Computed values

r2SCAN+rVV10 gives the La-Mg-Sn compound La₄Mg₃Sn (space group R3̄m, #166) a volume of 30.8 Å³/atom.
HSE06+D3(BJ) predicts that HfZrTi2Te8 (space group P21/m) (2 + 2 superlattice) has a density of states within about 0.4 eV of the Fermi level of 0.251 states/eV per atom.